When orthorhombic KCuZrF<sub>7</sub> (Cmcm, #63) is calculated with DFT (r2SCAN), the largest site-resolved magnetic moment is 0.75 μ_B, the μ<sub>0M</sub> is 0.00 T and the energy by which FM order is favored over the best competing order is -44 meV per magnetic atom. We ran DFT (r2SCAN) on tetragonal RbFeAs (P4/nmm, #129) and found that its largest site-resolved magnetic moment is 3.01 μ_B, its μ<sub>0M</sub> is 0.00 T, its absolute spin polarisation at the Fermi level is 0.0 % and its energy by which FM order is favored over the best competing order is -270 meV per magnetic atom.